Calculated properties

crystal, symmetry, functional, cell volume V [Å³], number of formula units Z
Sr3Ir2Sn2, Pbcm, DFT-r2SCAN, 755.2, 4
orthorhombic BaZnGeSe4, No. 40, DFT-r2SCAN, 821.8, 4